First-principles data

monoclinic Al7BN8 in Cm, No. 8, N-on-B antisite by r²SCAN with HSE06 band edges -> transition level above valence band (-1/-2) 3.65 eV, transition level below conduction band (-1/-2) 1.44 eV